According to DFT (PBEsol), Al3GaSb2Bi2 (Fmm2) (under uniaxial strain of -1% in the [010] direction) has a lowest q = 0 optical phonon frequency ν_opt (minus sign if imaginary) of 44.95 cm-1.

According to r2SCAN+D3(BJ), AlGaSnI6 (R3) (+1% uniaxial strain along [1-100]) has a lowest q = 0 optical phonon frequency ν_opt (minus sign if imaginary) of 22.44 cm-1.

According to PET-OMAD-S (machine-learned potential), InAl2N2As (P3m1) has a lowest q = 0 optical phonon frequency ν_opt (minus sign if imaginary) of 86.03 cm-1.

At the r2SCAN meta-GGA level, Ag2CdSnBr6 (R3) (on the lattice of Na2CdSnBr6) shows a lowest q = 0 optical phonon frequency ν_opt (minus sign if imaginary) of 32.51 cm-1, a mean high-frequency relative permittivity of 4.783 and a polarization-averaged long-wavelength refractive index of 2.187.

According to optB88-vdW, HgGaBr4 (P-1) (at 6 GPa) has a lowest q = 0 optical phonon frequency ν_opt (minus sign if imaginary) of 20.34 cm-1.

According to DFT (PBEsol), MoRhAg (Imm2) has a lowest q = 0 optical phonon frequency ν_opt (minus sign if imaginary) of 141.5 cm-1.

At the HSE06 hybrid DFT level, MgCd7SSe7 (P3m1) (-1.5% biaxial strain in the (0001) plane, other dimensions held) shows a lowest q = 0 optical phonon frequency ν_opt (minus sign if imaginary) of 17.51 cm-1.

According to r2SCAN meta-GGA, InAl2NP2 (I-4m2) (+1.5% shear, axes [100] and [001]) has a lowest q = 0 optical phonon frequency ν_opt (minus sign if imaginary) of 87.66 cm-1, an average lattice thermal conductivity at room temperature of 16.48 W/m·K, a 300 K lattice thermal conductivity (LTC) transverse to the c axis of 20.42 W/m·K and an average κ_L at room temperature (isotopically pure) of 16.51 W/m·K.

According to DFT (PBEsol), BeZnTe2 (Pmn21) (under uniaxial strain of +2.4% in the [001] direction) has a lowest q = 0 optical phonon frequency ν_opt (minus sign if imaginary) of 51.34 cm-1, a mean high-frequency relative permittivity of 8.283 and a polarization-averaged long-wavelength refractive index of 2.878.

According to r2SCAN meta-GGA, AlB2-type ZrB2 (P6/mmm) (-0.8% uniaxial strain along [1-100]) has a lowest q = 0 optical phonon frequency ν_opt (minus sign if imaginary) of 452.3 cm-1.

According to r2SCAN+rVV10, Ge2Se3 (R-3m) has a lowest q = 0 optical phonon frequency ν_opt (minus sign if imaginary) of 45.84 cm-1.

At the r2SCAN meta-GGA level, cubic calcium difluoride shows a lowest q = 0 optical phonon frequency ν_opt (minus sign if imaginary) of 262.1 cm-1, an average lattice thermal conductivity at room temperature of 11.05 W/m·K and an average κ_L at room temperature (isotopically pure) of 11.11 W/m·K. When it is measured, the thermal conductivity is 10 W/(m K) (cubic).

At the HSE06 hybrid DFT level, MgNbPt2 (P4/mmm) shows a lowest q = 0 optical phonon frequency ν_opt (minus sign if imaginary) of 90.04 cm-1.

According to DFT (PBEsol), Re4S4Te3Se (R3m) (biaxially strained by +0.5% in the (0001) plane) has a lowest q = 0 optical phonon frequency ν_opt (minus sign if imaginary) of 86.87 cm-1.

At the r2SCAN meta-GGA level, ZrSn3S8 (R-3m) shows a lowest q = 0 optical phonon frequency ν_opt (minus sign if imaginary) of 25.91 cm-1.

According to PET-OMat-S (machine-learned potential), Y2PdAg (P4/mmm) (+2% biaxial (110) strain at constant perpendicular cell length) has a lowest q = 0 optical phonon frequency ν_opt (minus sign if imaginary) of 67.72 cm-1.

According to HSE06 hybrid DFT, LaMg6In2 (P4/mmm) (in the SrMg6In2 lattice) has a lowest q = 0 optical phonon frequency ν_opt (minus sign if imaginary) of 56.67 cm-1.

At the r2SCAN+rVV10 level, Si2Te (Cmcm) (under an applied pressure of 2 GPa) shows a lowest q = 0 optical phonon frequency ν_opt (minus sign if imaginary) of 34.33 cm-1.

At the r2SCAN+D3(BJ) level, In2IClBr4 (P1) shows a lowest q = 0 optical phonon frequency ν_opt (minus sign if imaginary) of 48.21 cm-1.

According to MACE-MPA-0 (machine-learned potential), GaBAs2 (R3m) has a lowest q = 0 optical phonon frequency ν_opt (minus sign if imaginary) of 85.32 cm-1.

At the DFT-LDA level, NiAgIn4 (P4/mmm) shows a lowest q = 0 optical phonon frequency ν_opt (minus sign if imaginary) of 79.53 cm-1.

At the DFT (PBEsol) level, In3Al3As2Sb4 (P3m1) shows a lowest q = 0 optical phonon frequency ν_opt (minus sign if imaginary) of 25.34 cm-1.

According to DFT (PBEsol), MgYSc2O (P4/mmm) has a lowest q = 0 optical phonon frequency ν_opt (minus sign if imaginary) of 155.2 cm-1, a basal-plane ρ_e-ph at room temperature of 33.60 μΩ-cm, a ρ_c (phonon-limited, 300 K) of 32.27 μΩ-cm, an electron-phonon coupling constant λ of 0.259 and an average distance an electron travels between collisions at room temperature of 6.620 nm.

According to HSEsol, NbC (columbium carbide) (Cmcm) has a lowest q = 0 optical phonon frequency ν_opt (minus sign if imaginary) of 204.7 cm-1.

At the r2SCAN meta-GGA level, CdHgSe2 (I-42d) shows a lowest q = 0 optical phonon frequency ν_opt (minus sign if imaginary) of 22.14 cm-1.

At the r2SCAN meta-GGA level, CrPb4 (Im-3m) (remark: not the ground state) shows a lowest q = 0 optical phonon frequency ν_opt (minus sign if imaginary) of -28.28 cm-1.

At the MACE-MPA-0 (machine-learned potential) level, BaRh2O6 (P-31m) (on the lattice of CaRh2O6) shows a lowest q = 0 optical phonon frequency ν_opt (minus sign if imaginary) of 40.81 cm-1.

At the DFT (PBEsol) level, LaAuAs (P63/mmc) (in the LaPdAs lattice) (remark: doubtful) shows a lowest q = 0 optical phonon frequency ν_opt (minus sign if imaginary) of 28.77 cm-1.

According to DFT (PBEsol), MgPdO3 (R-3) has a lowest q = 0 optical phonon frequency ν_opt (minus sign if imaginary) of 230.6 cm-1, a mean high-frequency relative permittivity of 7.215, an average lattice thermal conductivity at room temperature of 19.73 W/m·K, a 300 K lattice thermal conductivity (LTC) transverse to the c axis of 22.18 W/m·K, a lattice thermal conductivity κ_L along c at room temperature of 14.85 W/m·K and an average κ_L at room temperature (isotopically pure) of 20.24 W/m·K.

According to HSE06+D3(BJ), C8H18N2Te4 (C2/m) (at 1 GPa) has a lowest q = 0 optical phonon frequency ν_opt (minus sign if imaginary) of -60.24 cm-1.

At the DFT-LDA level, InGaBi2 (I-42d) shows a lowest q = 0 optical phonon frequency ν_opt (minus sign if imaginary) of 27.31 cm-1.

According to DFT (PBEsol), Li2PbF6 (P-31m) has a lowest q = 0 optical phonon frequency ν_opt (minus sign if imaginary) of 130.4 cm-1, a mean high-frequency relative permittivity of 2.613, a polarization-averaged long-wavelength refractive index of 1.616 and a refractive index difference n_e − n_o of 0.006.